Calculated properties

With r²SCAN, we obtain for Li₂Ba₂PuO₆ in R-3m, no. 166 a magnitude of the spin contribution to the plutonium magnetic moment in the presence of SOC of 0.00 μB.
Calculations on Sc₅In₂Sb in I4/mcm, no. 140 with r²SCAN yield a magnitude of the spin contribution to the scandium magnetic moment in the presence of SOC of 0.30 μB and a total spin moment (SOC included) of 2.36 μB per formula unit.
With r2SCAN+U+rVV10, we obtain for Tl2SrFeBr6 in P-1 a magnitude of the spin contribution to the iron magnetic moment in the presence of SOC of 3.63 μB.
With r²SCAN, we obtain for LiEu₂(CN₂)I₃ in Fd-3m, no. 227 a magnitude of the spin contribution to the europium magnetic moment in the presence of SOC of 6.77 μB and a total spin moment (SOC included) of 13.96 μB per formula unit.
Calculations on LiPtCl₄ in C2/c, no. 15 with r2SCAN+rVV10 yield a magnitude of the spin contribution to the platinum magnetic moment in the presence of SOC of 0.50 μB.
With r2SCAN+rVV10, we obtain for Ra₃Mn₂S₆ in I4/mmm, no. 139 a magnitude of the spin contribution to the manganese magnetic moment in the presence of SOC of 3.71 μB.
With r2SCAN+U+rVV10, we obtain for PbVOBr₄ in C2, no. 5 a magnitude of the spin contribution to the vanadium magnetic moment in the presence of SOC of 0.74 μB.
Calculations on La₄PN₂Te₂ in C2/m, no. 12 with r2SCAN+rVV10 yield a magnitude of the spin contribution to the phosphorus magnetic moment in the presence of SOC of 0.37 μB.
With r2SCAN+rVV10, we obtain for Al2AmBr8 in P2/c a magnitude of the spin contribution to the americium magnetic moment in the presence of SOC of 6.55 μB and a total spin moment (SOC included) of 6.87 μB per formula unit.
Calculations on YBiIrO₆ in P-31c, no. 163 with r²SCAN yield a magnitude of the spin contribution to the iridium magnetic moment in the presence of SOC of 0.95 μB and a magnitude of the spin contribution to the oxygen magnetic moment in the presence of SOC of 0.14 μB.
With r2SCAN+rVV10, we obtain for TlPb₂Cl₆ in P4₂/mnm, no. 136 a magnitude of the spin contribution to the thallium magnetic moment in the presence of SOC of 0.21 μB.
With r2SCAN+U, we obtain for Fr₂LiCrF₆ in P-3m1, no. 164 a magnitude of the spin contribution to the chromium magnetic moment in the presence of SOC of 2.40 μB and a total spin moment (SOC included) of 3.00 μB per formula unit.
Calculations on NiPtSe₄ in P2/m, no. 10 with r2SCAN+rVV10 yield a magnitude of the spin contribution to the nickel magnetic moment in the presence of SOC of 0.26 μB and a total spin moment (SOC included) of 0.23 μB per formula unit.
With r²SCAN, we obtain for BaRu₂Xe₅F₂₂ in Fmmm, no. 69 a magnitude of the spin contribution to the ruthenium magnetic moment in the presence of SOC of 1.61 μB and a total spin moment (SOC included) of 5.98 μB per formula unit.
Calculations on Fe₂Ta₁₁Se₈ in Pnnm, no. 58 with r²SCAN yield a magnitude of the spin contribution to the iron magnetic moment in the presence of SOC of 2.05 μB.
Calculations on CaNiNpO₆ in C2/c, no. 15 with r2SCAN+U yield a magnitude of the spin contribution to the nickel magnetic moment in the presence of SOC of 0.98 μB.
With r²SCAN, we obtain for K₂NaNpO₄ in P2/m, no. 10 a magnitude of the spin contribution to the neptunium magnetic moment in the presence of SOC of 1.62 μB and a total spin moment (SOC included) of 1.90 μB per formula unit.
Calculations on K₂TlCeBr₆ in P2₁/c, no. 14 with r2SCAN+U yield a magnitude of the spin contribution to the cerium magnetic moment in the presence of SOC of 1.00 μB and a total spin moment (SOC included) of 0.99 μB per formula unit.
Calculations on Ba₂CeMg₂Bi₄ in C2/m, no. 12 with r2SCAN+rVV10 yield a magnitude of the spin contribution to the cerium magnetic moment in the presence of SOC of 1.09 μB.
With r2SCAN+rVV10, we obtain for Fr2CrVS4 in Fddd a magnitude of the spin contribution to the chromium magnetic moment in the presence of SOC of 2.66 μB and a magnitude of the spin contribution to the vanadium magnetic moment in the presence of SOC of 1.01 μB.
Calculations on Fe₂PtCu in Pmmn, no. 59 with r²SCAN yield a magnitude of the spin contribution to the iron magnetic moment in the presence of SOC of 3.00 μB, a magnitude of the spin contribution to the platinum magnetic moment in the presence of SOC of 0.36 μB and a total spin moment (SOC included) of 6.19 μB per formula unit.
Calculations on Ce₂Ir₃Be in R-3m, no. 166 with r²SCAN yield a magnitude of the spin contribution to the cerium magnetic moment in the presence of SOC of 0.27 μB and a total spin moment (SOC included) of 0.61 μB per formula unit.
With r2SCAN+U, we obtain for Li₄Fe₃Cr₃Sn₂O₁₆ in P1, no. 1 a magnitude of the spin contribution to the iron magnetic moment in the presence of SOC of 3.94 μB.
With r2SCAN+rVV10, we obtain for NpH₃CPO₅ in P-1, no. 2 a magnitude of the spin contribution to the neptunium magnetic moment in the presence of SOC of 0.69 μB.
Calculations on Nb₂WCr in P4/mmm, no. 123 with r²SCAN yield a magnitude of the spin contribution to the niobium magnetic moment in the presence of SOC of 0.25 μB and a magnitude of the spin contribution to the chromium magnetic moment in the presence of SOC of 1.22 μB.
Calculations on FeIn₂Te₃Se in P1, no. 1 with r2SCAN+rVV10 yield a magnitude of the spin contribution to the iron magnetic moment in the presence of SOC of 3.29 μB.
Calculations on Hf₂AuAl₃ in R-3m, no. 166 with r²SCAN yield a magnitude of the spin contribution to the hafnium magnetic moment in the presence of SOC of 0.21 μB and a total spin moment (SOC included) of 0.69 μB per formula unit.
Calculations on PaHTeBr in R3m with r2SCAN+rVV10 yield a magnitude of the spin contribution to the protactinium magnetic moment in the presence of SOC of 0.71 μB and a total spin moment (SOC included) of 0.94 μB per formula unit.
Calculations on TlCuCr4Se8 in F-43m with r²SCAN yield a magnitude of the spin contribution to the chromium magnetic moment in the presence of SOC of 2.94 μB and a total spin moment (SOC included) of 11.96 μB per formula unit.
Calculations on La₂NiPaS₅ in Cmc2₁, no. 36 with r²SCAN yield a magnitude of the spin contribution to the protactinium magnetic moment in the presence of SOC of 0.50 μB.
With r2SCAN+rVV10, we obtain for Na2MnCrTe4 in P2/m a magnitude of the spin contribution to the manganese magnetic moment in the presence of SOC of 4.17 μB, a magnitude of the spin contribution to the chromium magnetic moment in the presence of SOC of 3.19 μB and a total spin moment (SOC included) of 7.09 μB per formula unit.
Calculations on Sr₂UF₈ in C2/m, no. 12 with r2SCAN+U yield a magnitude of the spin contribution to the uranium magnetic moment in the presence of SOC of 1.59 μB.